First-principles data

1. cubic Ni₂₀AlB₁₄ (#225): r2SCAN meta-GGA spectral reflectance R(λ) at 450 nm 44 %, spectral reflectance R(λ) at 550 nm 52 %, spectral reflectance R(λ) at 633 nm 56 %, spectral reflectance R(λ) at 650 nm 56 %
2. CaHfGe2O7 (C2): r2SCAN+SOC spin-orbit-induced spin splitting in the valence band 0.00 meV, spin splitting Δ_CB 0.00 meV
3. trigonal CsK₂Sb₂Br₉ (#164): r2SCAN+rVV10 formation energy per atom -1.3 eV/atom
4. rhombohedral Cs₃MoReO₈ (#160): r2SCAN meta-GGA m_h* (ab plane) 40 m0